Simulation summary

Within r²SCAN, Cs2PuF6 (space group P-3m1) is found to have an E_hull of 0.0 meV/atom, an E_coh per atom of 4.65 eV per atom, a density of 5.56 g/cc and a ΔEf with SOC of -3.559 eV per atom.
Within r²SCAN, trigonal CuLiCs2F6 (space group P-3m1, No. 164) is found to have a magnetization of 0.14 T.
Within r2SCAN+rVV10 shifted to the HSE06 gap, monoclinic caesium dimolybdate (space group C2/m, No. 12) is found to have a n(589 nm) at 3° from the a axis of 1.74, a b-axis refractive index at 589 nm of 1.85 and a refractive index at 589 nm for light polarized nearly perpendicular to the ab plane of 1.86.
BeSiSb2 (space group Pmm2) was studied in r²SCAN, where its density equals 4.725 g/cc and its average nearest-neighbor distance equals 2.483 angstrom.
Within r²SCAN, Nb5B2Sb (space group I4/mcm) is found to have a principal EFG component Vzz at the B site of 0.75 ×10²¹ V/m², a B quadrupolar asymmetry parameter ηQ of 0.00, a magnitude of CQ(B) of 0.740 MHz, a highest-frequency B NQR line of 0.370 MHz, a principal EFG component Vzz at the Sb site of 8.42 ×10²¹ V/m² and a Sb quadrupolar asymmetry parameter ηQ of 0.00.
Within MACE-MPA-0 (machine-learned potential), CrPt (space group P4/mmm) (remark: not the ground state) is found to have a lowest q = 0 optical phonon frequency ν_opt (minus sign if imaginary) of 152.2 1/cm.
Within r²SCAN, orthorhombic Ti3P2 (space group Pnma, No. 62) is found to have a mean Bader effective charge QB of Ti of 1.24 e and a mean Bader effective charge QB of P of -1.85 e.
Within r²SCAN, tetragonal RuYAsO (space group P4/nmm, No. 129) is found to have a reflectivity for light of wavelength 450 nm of 40 %, a reflectivity for light of wavelength 550 nm of 48 %, a reflectivity for light of wavelength 633 nm of 44 % and a reflectivity for light of wavelength 650 nm of 43 %.
hexagonal Al2Pd4ZrHf (space group P-6m2, No. 187) was studied in r²SCAN, where its principal EFG component Vzz at the Hf site equals -18.6 ×10²¹ V/m², its Hf quadrupolar asymmetry parameter ηQ equals 0.00, its magnitude of CQ(Hf) equals 1512 MHz, its highest-frequency Hf NQR line equals 324 MHz, its principal EFG component Vzz at the Zr site equals -7.58 ×10²¹ V/m² and its Zr quadrupolar asymmetry parameter ηQ equals 0.00.
Al2PAs (space group C2/m) was studied in PBEsol, where its mean atomic volume equals 22.3 Å3/atom.
Within r²SCAN, the (1 0 1) tetragonal AlPt3Fe2 surface (space group P4/mmm, No. 123) is found to have a surface energy of 1.97 J/m^2.
Cs2(NO3)I (space group Pnma) was studied in r²SCAN, where its magnetic moment equals 0.00 μ_B/atom.
Within r²SCAN, rhombohedral AuCuPt2Sc4 (space group R-3m, No. 166) is found to have a volume-normalised absorption cross-section of a small spherical particle in water over 400–700 nm of 29 μm²/μm³ and a volume-normalised absorption cross-section of a small spherical particle in water over 700–1350 nm of 6.5 μm²/μm³.
Ag(110)/GaAs(110) interface with Se on the As site (incorporated dose: 2.2x10^14 at/cm2) was studied in HSE06 (remark: the reference site may not be converged; a lone dopant may differ; an idealized interface; the same calculation in r2SCAN failed its lab check on Si and Ge), where its energy of segregation to the interface from within GaAs equals -1.26 eV.
orthorhombic In5Ni3Sc2 (space group Cmc21, No. 36) was studied in r²SCAN, where its electron occupation of the 3d subshell per scandium atom equals 1.8, its mean energy of the filled scandium 3d states measured from the Fermi level equals -1.75 eV, its electron occupation of the 3d subshell per nickel atom equals 8.9, its mean energy of the filled nickel 3d states measured from the Fermi level equals -1.72 eV, its electron occupation of the 5s subshell per indium atom equals 1.1 and its mean energy of the filled indium 5s states measured from the Fermi level equals -5.95 eV.
cubic TaC(100) on a ferroelectric orthorhombic ZrO2(100) substrate was studied in r2SCAN+rVV10 with HSE06 band edges (remark: this method failed a lab check: a barrier's change between two metals on one substrate), where its n-type Schottky barrier equals 1.34 eV and its p-type Schottky barrier equals 4.16 eV.